Formula & Symmetry & Theory & Result \\
\hline
cubic langbeinite Rb2Cd2(SO4)3 & - & r²SCAN & volume of the unit cell (76 atoms) 1126 Å³ \\
PdPt2AsTe & P21/m & rMS-RPBEl & volume of the unit cell (10 atoms) 189.9 Å³ \\
CoFe3 & P4/mmm & GGA-PBEsol & volume of the unit cell 43.98 Å³; number of atoms in the cell 4 \\
Pt2BiSn & P-6m2 & r²SCAN & volume of the unit cell (4 atoms) 86.37 Å³ \\